Calculated properties

With r2SCAN+rVV10, we obtain for Tl₂AgU₂Se₆ [C2/m, monoclinic] a states at the Fermi level of 0.15 per eV per atom.
With r2SCAN with HSE06 band edges, we obtain for substitutional N on the S site in Ag₂ZnSiS₄ [Pmn2₁, orthorhombic] (site 2a at 0 0.65 0.32) a unpaired electrons (charge 0) of 1 and a unpaired electrons (charge -1) of 0.00.
With r2SCAN+rVV10, we obtain for Ba2SbTeSe5 [Cmc21] a states at the Fermi level per eV per atom of its element (Ba 5d) of 0.024, a states at the Fermi level per eV per atom of its element (Sb 5s) of 0.11, a states at the Fermi level per eV per atom of its element (Sb 5p) of 0.077, a states at the Fermi level per eV per atom of its element (Te 5s) of 0.008, a states at the Fermi level per eV per atom of its element (Te 5p) of 0.21 and a states at the Fermi level per eV per atom of its element (Se 4p) of 0.097.
With r2SCAN+rVV10, we obtain for Eu₂IBr₃ [P6₃mc, hexagonal] a site moments (I) of -0.03 μB.